DFT results

Within DFT-HSE06, lanthanum incorporated on the tin site in a-Zn₀.₂Sn₀.₂O₀.₆ (mean over sites) (remark: this method missed its lab check; a learned potential made the glass; only 2 of 6 sites gave a value) is found to have a vertical defect level above E_v, charge state -1 to 0 of 0.07 eV and an unrelaxed charge transition level, energy below E_CBM, -1 → 0 in the -1 geometry of 2.43 eV.

Titanium at an interstitial site in a-Ga₀.₄O₀.₆ (mean over sites) was studied in DFT-HSE06 (remark: this method missed its lab check; a learned potential made the glass), where its vertical defect level above E_v, charge state +2 to +3 equals 1.64 eV, its unrelaxed charge transition level, energy below E_CBM, +2 → +3 in the +2 geometry equals 2.08 eV, its vertical defect level above E_v, charge state +1 to +2 equals 2.18 eV and its unrelaxed charge transition level, energy below E_CBM, +1 → +2 in the +1 geometry equals 1.54 eV.

Nickel at an interstitial site in a-In₀.₄O₀.₆ (mean over sites) was studied in DFT-HSE06 (remark: this method missed its lab check; a learned potential made the glass), where its vertical defect level above E_v, charge state +3 to +2 equals 2.01 eV and its unrelaxed charge transition level, energy below E_CBM, +3 → +2 in the +3 geometry equals 0.09 eV.

Within DFT-HSE06, iron at an interstitial site in a-Hf₀.₁₆₆₇Si₀.₁₆₆₇O₀.₆₆₆₇ (mean over sites) (remark: this method missed its lab check; a learned potential made the glass) is found to have a vertical defect level above E_v, charge state +3 to +2 of 2.19 eV, an unrelaxed charge transition level, energy below E_CBM, +3 → +2 in the +3 geometry of 3.75 eV, a vertical defect level above E_v, charge state +2 to +1 of 5.14 eV, an unrelaxed charge transition level, energy below E_CBM, +2 → +1 in the +2 geometry of 0.79 eV, a vertical defect level above E_v, charge state +1 to +2 of 2.56 eV and an unrelaxed charge transition level, energy below E_CBM, +1 → +2 in the +1 geometry of 3.38 eV.

Ytterbium incorporated on the hafnium site in a-Hf₀.₃₃₃₃O₀.₆₆₆₇ (mean over sites) was studied in DFT-HSE06 (remark: this method missed its lab check; a learned potential made the glass; often inside a band), where its vertical defect level above E_v, charge state -1 to -2 equals 5.84 eV and its unrelaxed charge transition level, energy below E_CBM, -1 → -2 in the -1 geometry equals -0.22 eV.

Within DFT-HSE06, In on Al's site in amorphous Al2SiO5 (mean over sites) (remark: this method missed its lab check; a learned potential made the glass; HSE06 spreads holes too much in silica; often inside a band) is found to have a vertical defect level above E_v, charge state -1 to -2 of 5.95 eV and an unrelaxed charge transition level, energy below E_CBM, -1 → -2 in the -1 geometry of -0.21 eV.

Within DFT-HSE06, tantalum incorporated on the aluminum site in a-Al₀.₄O₀.₆ (mean over sites) (remark: this method missed its lab check; a learned potential made the glass) is found to have a vertical defect level above E_v, charge state +2 to +1 of 4.76 eV, an unrelaxed charge transition level, energy below E_CBM, +2 → +1 in the +2 geometry of 0.70 eV, a vertical defect level above E_v, charge state +1 to +2 of 1.69 eV, an unrelaxed charge transition level, energy below E_CBM, +1 → +2 in the +1 geometry of 3.78 eV, a vertical defect level above E_v, charge state 0 to +1 of 2.08 eV and an unrelaxed charge transition level, energy below E_CBM, 0 → +1 in the 0 geometry of 3.39 eV.

Carbon at an interstitial site in a-Al₀.₂₅Hf₀.₁₂₅O₀.₆₂₅ (mean over sites) was studied in DFT-HSE06 (remark: this method missed its lab check; a learned potential made the glass; only 1 of 6 sites gave a value), where its vertical defect level above E_v, charge state +4 to +3 equals 4.85 eV, its unrelaxed charge transition level, energy below E_CBM, +4 → +3 in the +4 geometry equals 0.69 eV, its vertical defect level above E_v, charge state -2 to -3 equals 6.52 eV and its unrelaxed charge transition level, energy below E_CBM, -2 → -3 in the -2 geometry equals -1.01 eV.

Carbon at an interstitial site in a-La₀.₂Al₀.₂O₀.₆ (mean over sites) was studied in DFT-HSE06 (remark: this method missed its lab check; a learned potential made the glass; often inside a band), where its vertical defect level above E_v, charge state +1 to 0 equals 5.11 eV, its unrelaxed charge transition level, energy below E_CBM, +1 → 0 in the +1 geometry equals 0.17 eV, its vertical defect level above E_v, charge state -1 to -2 equals 5.32 eV and its unrelaxed charge transition level, energy below E_CBM, -1 → -2 in the -1 geometry equals -0.05 eV.

Within DFT-HSE06, O vacancy in amorphous Zr2Al2O7 (mean over sites) (remark: this method missed its lab check; a learned potential made the glass) is found to have a vertical defect level above E_v, charge state -1 to 0 of 3.85 eV, an unrelaxed charge transition level, energy below E_CBM, -1 → 0 in the -1 geometry of 1.39 eV, a vertical defect level above E_v, charge state -2 to -1 of 4.04 eV and an unrelaxed charge transition level, energy below E_CBM, -2 → -1 in the -2 geometry of 1.22 eV.

Within DFT-HSE06, interstitial H in amorphous Al3O3N (mean over sites) (remark: this method missed its lab check in oxides; a learned potential made the glass) is found to have a vertical defect level above E_v, charge state -1 to 0 of 0.26 eV and an unrelaxed charge transition level, energy below E_CBM, -1 → 0 in the -1 geometry of 4.43 eV.

Within DFT-HSE06, La on Si's site in amorphous Si3N4 (mean over sites) (remark: this method missed its lab check in oxides; a learned potential made the glass; only 1 of 6 sites gave a value) is found to have a vertical defect level above E_v, charge state -1 to 0 of 0.12 eV and an unrelaxed charge transition level, energy below E_CBM, -1 → 0 in the -1 geometry of 3.79 eV.

Within DFT-HSE06, Hf on Al's site in amorphous AlN (mean over sites) (remark: this method missed its lab check in oxides; a learned potential made the glass) is found to have a vertical defect level above E_v, charge state 0 to +1 of 1.85 eV and an unrelaxed charge transition level, energy below E_CBM, 0 → +1 in the 0 geometry of 1.68 eV.